Simulation summary

Formula & Space group & Case & Theory & Cell volume per atom [Å³/atom] \\
\hline
Cs2InF5 & P4/mmm & -1.5% biaxial strain in the (001) plane & HSE06 & 23.8 \\
Ca2ScNi3As4 & P-4m2 & - & r2SCAN & 17.7 \\
Bi$_{2}$SnIn & P$\bar{4}$m2, No. 115 & - & optB88-vdW & 31.7 \\
ZnCuAl4O8 & F-43m & - & MACE-MPA-0 (machine-learned potential) & 9.8 \\
NiMg$_{2}$Sc$_{2}$ & I4/mmm, No. 139 & - & r2SCAN & 20.1 \\
Ta$_{3}$YLa$_{2}$O$_{12}$ & C2/c, No. 15 & - & HSEsol & 12.9 \\
SnMg$_{11}$As$_{8}$ & P$\bar{3}$m1, No. 164 & - & r2SCAN+rVV10 & 21.7 \\
Sr2AuSb & Fm-3m & - & optB86b-vdW & 29.9 \\
Ir$_{2}$RuNi$_{2}$ & C2/m, No. 12 & - & r2SCAN+rVV10 & 12.6 \\
Cu$_{2}$Tl$_{3}$Br$_{2}$Cl$_{5}$ & I4/mmm, No. 139 & - & r2SCAN+U+rVV10 & 24.9 \\
La$_{6}$GeS$_{4}$ & Cmcm, No. 63 & - & r2SCAN+rVV10 & 27.4 \\
Sc$_{7}$LaO$_{12}$ & R3, No. 146 & spin polarization neglected & r2SCAN+U & 11.9 \\
AgGa$_{2}$O$_{6}$As & C2/c, No. 15 & - & r2SCAN & 13.4 \\
Y$_{2}$La$_{2}$PTeSe$_{2}$ & P2/m, No. 10 & superlattice, 2/2 stacking & MACE-MPA-0 (machine-learned potential) & 27.3 \\
NbZrC & P$\bar{3}$m1, No. 164 & superlattice, 2/2 stacking & r2SCAN & 15.6 \\
Fe$_{4}$TaHf$_{5}$ & P4/mmm, No. 123 & - & r2SCAN & 16.4 \\